ordered Na0.75Li0.25Cl [Pm-3m] was studied in r²SCAN (remark: doubtful: the cell and its end members may not have kept one structure), where its mixing enthalpy with respect to Fm-3m NaCl and Fm-3m LiCl equals 23.04 meV/atom.
Within r²SCAN, BaOs4B4 [P42/n] is found to have a magnetic moment per atom of 0.00 μB per atom.
Within DFT-LDA, ordered SnS0.25Se0.25Te0.5 [Pm] is found to have a B_0 of 40 GPa.
SnSe, doped with 10^19 cm⁻³ Li, grown at 500 °C with anion share 1 and 10^0 bar of hydrogen was studied in VASP (PBEsol), where its log10 of the free hole concentration p in cm⁻³ equals 20.11, its acceptor transition level relative to the VBM equals 0.00087 eV, its log₁₀ of the solute saturation concentration in cm⁻³ equals 20.44 and its supersaturation expressed as a chemical potential difference equals -0.311 eV.
Within r2SCAN+rVV10, RbAuCl2 [I4/mcm] is found to have an E_f of -1.32 eV atom⁻¹.
Within GGA-PBE, ordered In0.5Al0.5N [P3m1] (under biaxial strain of +1.6% in the (0001) plane, other dimensions fixed) is found to have an energy relative to the unstrained structure of 6.564 meV/atom and a half-trace of the in-plane stress tensor (compression negative) of 5.283 GPa.
LiCdGaF6 [P-31c] was studied in r²SCAN, where its calculated energy gap equals 5.42 eV.
K2LiNi3O8 [Pm] was studied in r2SCAN+U, where its crystal density equals 3.77 g/cm3 and its ΔE vs. competing phases equals 92 meV/atom.